First-principles data

Formula	Symmetry	Method	Remark	Result
Cd2 Sc1 (11-20)	P6<sub>2</sub>22, No. 180	DFT-r2SCAN	-	specific surface energy 0.88 J m-2
Cl6 Cu1 K1 Sb1	P1, No. 1	r2SCAN+rVV10	-	electron effective mass 49.00 m_e
F6 Ge1 Si1	Fmmm, No. 69	r2SCAN+rVV10	elastically unstable	elastic stiffness constant C<sub>11</sub> 147 GPa; elastic stiffness constant C<sub>12</sub> 39.4 GPa; elastic stiffness constant C<sub>13</sub> 8.9 GPa; elastic stiffness constant C<sub>22</sub> 173 GPa; elastic stiffness constant C<sub>23</sub> -0.3 GPa; elastic stiffness constant C<sub>33</sub> 20.9 GPa
Al1 Pb1 Pt6	P4/mmm, No. 123	DFT-PBEsol	without LO-TO splitting	maximum zone-center phonon frequency (no LO-TO splitting) 258 cm^-1
GaGeAs	R-3m	MACE-MPA-0 (machine-learned potential)	-	E<sub>form</sub> -0.16 eV per atom
Heusler ScCo<sub>2</sub>Sn	-	DFT-r2SCAN	-	mass per unit volume 7.78 g/cm³; energy above the lowest-energy combination of other phases -16 meV per atom; crystal binding energy relative to isolated atoms 4.55 eV per atom; DOS at E<sub>F</sub> 0.26 per eV per atom
Ar(100) (Fm-3m)/GaP(110) (F-43m) interface	-	r2SCAN+rVV10	-	work of separation (WoS) 0.116 J m-2; shortest distance across the interface 3.45 Å; interface dipole potential -0.286 eV
Am2 Ca3 O14 Sb3	C2/m, No. 12	DFT-r2SCAN	-	J<sub>s</sub> 0.44 T; degree of spin polarisation at the Fermi energy 100 %
As1 Cu1 Mg1	P4/nmm, No. 129	DFT-r2SCAN	-	elastic shear modulus 38.9 GPa; elastic modulus (E) 101 GPa; Poisson's ratio σ 0.31; mass per unit volume 5.50 g/cm³; incompressibility K 86.5 GPa; universal elastic anisotropy index 1.8
Al1 B1 In1 P3	Pmn2<sub>1</sub>, No. 31	DFT-r2SCAN	-	hole conductivity effective mass (directional harmonic mean) 0.280 m_e; isotropic shear modulus μ (Hill approximation) 57.12 GPa; Young's modulus E in the Hill approximation 142.3 GPa; Hill-averaged Poisson ratio 0.246; Vickers hardness (empirical model) 8.625 GPa
Cl6 Cs1 Tc1 Tl1	P-31c, No. 163	r2SCAN+rVV10	-	electron effective mass 14.00 m_e
CaZn<sub>2</sub>(OH)<sub>6</sub>·2H<sub>2</sub>O	P2<sub>1</sub>/c, No. 14	r2SCAN shifted to the HSE06 gap	-	direct optical absorption onset E<sub>onset</sub> at 1 μm⁻¹ 5.50 eV; theoretical onset energy in excess of the band gap E<sub>g</sub> 0.04 eV; direct optical absorption onset E<sub>onset</sub> at 10 μm⁻¹ 6.55 eV; α<sub>direct</sub> at λ = 589 nm 0.00 per μm; limiting efficiency of a 0.5-micrometre-thick solar cell based on the direct absorption spectrum 0.0 %